Simulation summary

MoTiSiC₃ (P3m1, #156) by DFT (r2SCAN) -> cell volume V 145.1 Å³, number of formula units Z 2
Pb₃Se₂Cl₂ (C2/m, #12) by r2SCAN+rVV10 -> cell volume V 426.4 Å³, number of atoms in the cell 14
In₃LiBa (I-4m2, #119) by MACE-MPA-0 (machine-learned potential) -> cell volume V 292.1 Å³, number of atoms in the cell 10
LiCuPdLa (R3m, #160) by PET-OMat-S (machine-learned potential) -> cell volume V (hexagonal axes) 243.2 Å³, number of formula units Z 3
SnS (stannous sulfide) (Cmc2₁, #36) by r2SCAN+rVV10 -> cell volume V 197.6 Å³, number of atoms in the cell 8
CuNiHf₄ (I422, #97) by DFT-PBE -> cell volume V 220.0 Å³, number of atoms in the cell 12, volume per atom 18.33 Å³
Cu₃Ni₉Ta₄ (Pmm2, #25) by DFT (r2SCAN) -> cell volume V (16 atoms) 195.7 Å³
Ru₂SiP (P4/mmm, #123) by DFT (r2SCAN) -> cell volume V (Z = 1) 50.13 Å³